When cubic perovskite cesium lead trichloride is calculated with vdW-DF3-opt2, the isotropic shear modulus is 10.4 GPa, the isotropic Young's modulus is 27.6 GPa, the Poisson's ratio of a randomly oriented polycrystal is 0.319, the C11 is 60.2 GPa, the C12 is 7.9 GPa and the C13 is 7.9 GPa. Experimentally, CsPbCl3 (Pm-3m) has a shear modulus of 5.67 GPa (cubic perovskite, single crystal, 323 K, isotropic Hill average from single-crystal elastic constants, ultrasonic pulse) and a Poisson's ratio of 0.373 (cubic perovskite, 323 K, Hill average of single-crystal constants, pulse ultrasonic elastic constants).